When Rb2Er2PaTe6 (C2/m) is calculated with r2SCAN+rVV10, the total mag. moment w/o 4f contribution is 1 μB per formula unit and the magnetisation excluding the 4f contribution is 0.027 T.